First-principles data

[r2SCAN] Mn4Ni4SnAs3 (I-42m, #121): net magnetic moment per formula unit = 15.34 μB
[PBEsol] MnRu2In3 (P4/mmm) (remark: another spin order may be lower): total spin moment per formula unit = 3.21 μB